Simulation summary

Compound & Symmetry & Method & Remark & Result \\
\hline
Mo₃RhPt₂ & P4/mmm, no. 123 & TM & - & unit cell volume 89.03 Å³; number of formula units Z 1 \\
Rh₃SnB & Pm3̄m, no. 221 & r²SCAN & - & conventional cell volume 69.55 Å³; number of atoms in the cell 5; volume per atom 13.91 Å³ \\
Nb₃Zr₂N₅ & R3̄m, no. 166 & PBE & - & unit cell volume (hexagonal axes) 338.6 Å³; number of formula units Z 3; volume per atom 11.29 Å³ \\
CsLi₂VO₄ & I4̄2m, no. 121 & r²SCAN & - & volume of the unit cell 235.4 Å³; number of atoms in the cell 16; volume per atom 14.71 Å³ \\
CrMnIrSi & F-43m & SevenNet-0 (machine-learned potential) & - & volume of the unit cell (Z = 4) 204.7 Å³ \\
In₁₂Ga₁₁Si₂P₂₃ & P3m1, no. 156 & HSE06 & - & volume of the unit cell (Z = 1) 1106 Å³; volume per atom 23.04 Å³ \\
Zn₃IrSn₈ & Pm3̄m, no. 221 & vdW-DF3-opt1 & - & unit-cell volume 282.8 Å³; number of formula units Z 1 \\
Tl₆SiGeF₁₄ & Cmmm, no. 65 & PET-MAD-S 1.6 (machine-learned potential) & - & conventional cell volume 736.9 Å³; number of atoms in the cell 44 \\
Ba₃Pd₂Bi₂S & R3̄m, no. 166 & r²SCAN & - & unit cell volume (hexagonal axes, 48 atoms) 1552 Å³ \\
Pd₈AgAu & P2/m, no. 10 & PET-OMat-S (machine-learned potential) & - & volume of the unit cell 157.9 Å³; number of atoms in the cell 10 \\
CdHg₂Zn₃Te₆ & P3m1, no. 156 & vdW-DF-cx & - & volume of the unit cell (12 atoms) 386.0 Å³; volume per atom 32.17 Å³ \\
dhcp Pd & P63/mmc & PBE & - & volume of the unit cell (4 atoms) 61.69 Å³ \\
MgRhNiIn & F4̄3m, no. 216 & MACE-MPA-0 (machine-learned potential) & - & unit-cell volume 250.2 Å³; number of formula units Z 4 \\
Mo₄InAlC₂ & P6̄m2, no. 187 & SOGGA & - & cell volume V (8 atoms) 108.6 Å³ \\
Ti6C5S & C2/m & r²SCAN & - & cell volume V 263.4 Å³; number of formula units Z 2 \\
Mn9Pd10Pb & P4/mmm & r²SCAN & - & volume of the unit cell (20 atoms) 305.0 Å³ \\
CsCl-type ruthenium aluminide & - & r²SCAN & - & conventional cell volume 26.52 Å³; number of atoms in the cell 2 \\
YNbO₄ (yttrium niobate) & C2/m, no. 12 & PBEsol & - & unit cell volume (24 atoms) 362.5 Å³; volume per atom 15.10 Å³ \\
Ag₂As₃ & C2/m, no. 12 & r²SCAN & - & unit-cell volume (20 atoms) 460.0 Å³ \\
BeZnSe₂ & Pm, no. 6 & MACE-MPA-0 (machine-learned potential) & - & unit cell volume 81.85 Å³; number of atoms in the cell 4 \\
MnNiZn₆ & Fm3̄m, no. 225 & MACE-MPA-0 (machine-learned potential) & not the ground state & unit cell volume 435.1 Å³; number of formula units Z 4; volume per atom 13.60 Å³ \\
ScHfNi & P4/nmm, no. 129 & r²SCAN & - & volume of the conventional unit cell (Z = 2) 117.6 Å³ \\
Ge3SiS8 & P-4m2 & r²SCAN+rVV10 & - & volume of the unit cell 262.2 Å³; number of atoms in the cell 12 \\
baddeleyite-type scandium oxyfluoride & - & r²SCAN & - & cell volume (12 atoms) 137.2 Å³ \\